Computed values

amorphous Si91Ca9 oxynitride with 55% N | r2SCAN+rVV10 (remark: a learned potential made the glass) | mass density (ρ) 2.840 g/cm³ | elastic modulus 163.080 GPa | average cation CN 4.176 | mean bond distance 1.801 angstrom | per-atom formation energy -1.885 eV/atom